Calculated properties

Calculations on a neutral V_Ni center in η-Ti3NiAl2O (Ni-rich chemical potentials) with r2SCAN yield an unrelaxed formation energy E_f of 3.13 eV and a change in total magnetic moment of 0.0 μB.

With r2SCAN, we obtain for LiLa2ReO6 [P21/c] a highest phonon frequency ω_max of 726 cm⁻¹, a mean phonon frequency of 313 cm⁻¹, a first-moment Debye temperature of 600 K, a largest phonon band gap of 14 cm⁻¹, a zero-point energy of 58.1 meV per atom and a c_V(298 K) of 0.355 J/(g K).